First-principles data

Hg knocked out of GaSb at −1.1% strain
functional: PBEsol Born-Oppenheimer dynamics
threshold displacement energy (TDE): 4.55 eV